DFT results

HISS run on Mg2La2Au2Si3Ge in C2, No. 5 finished: unit cell volume = 401.1 Å³, number of atoms in the cell = 20
r2SCAN run on Pd3SnPo in P-6m2 finished: unit cell volume (5 atoms) = 100.5 Å³
r2SCAN run on SrCa3Ag8 in C2, No. 5 finished: unit cell volume = 568.8 Å³, number of formula units Z = 2, volume per atom = 23.70 Å³
r2SCAN run on AlP2 in P6/mmm, No. 191 finished: unit cell volume (Z = 1) = 46.34 Å³, volume per atom = 15.45 Å³